Simulation summary

According to r2SCAN+rVV10, Sr9Sb3N2 in P-3m1 has a number of electrons outside the atoms per formula unit of 0.82.

At the DFT (r2SCAN) level, La₄Y₁₅Sc in P4/mmm shows a number of electrons outside the atoms per formula unit of 0.07.

According to DFT (r2SCAN), Y₇Pd₂S₂ in Imm2 has a number of electrons outside the atoms per formula unit of 0.35.

According to DFT (r2SCAN), WBe₁₂ in I4/mmm has a number of electrons outside the atoms per formula unit of 12.09.

According to DFT (r2SCAN), Sr₅Au₂In in I4/mcm has a number of electrons outside the atoms per formula unit of 0.02.

At the DFT (r2SCAN) level, MoBe₁₂ in I4/mmm shows a number of electrons outside the atoms per formula unit of 12.45.

According to DFT (r2SCAN), MgZr₃Ru₂ in P4/mmm has a number of electrons outside the atoms per formula unit of 0.95.

At the DFT (r2SCAN) level, Sc₁₂Ni₆Si in Im3̄ shows a number of electrons outside the atoms per formula unit of 0.95.

At the DFT (r2SCAN) level, LaY3 in P63/mmc shows a number of electrons outside the atoms per formula unit of 0.10.

At the DFT (r2SCAN) level, Y₆In₂C in Fm3̄m shows a number of electrons outside the atoms per formula unit of 0.62.

According to DFT (r2SCAN), Sc₄C₂As in Cmcm has a number of electrons outside the atoms per formula unit of 0.09.